Computed values

formula & symmetry & theory & states at the Fermi level per eV per atom of its element (Ti 3d) & states at the Fermi level per eV per atom of its element (Al 3p) & states at the Fermi level per eV per atom of its element (Sb 5s) & states at the Fermi level per eV per atom of its element (Sb 5p) \\
\hline
monoclinic Ti4AlSb & C2/m, No. 12 & r²SCAN & 0.86 & 0.22 & 0.021 & 0.077 \\